Computed values

1. AgMg$_{4}$Tl$_{3}$ (space group Im-3m, cubic): LDA (remark: doubtful: it includes the strain energy of another functional's geometry) E$_{mix}$ (ref. MgTl and MgAg, both Pm-3m) 47.98 meV per atom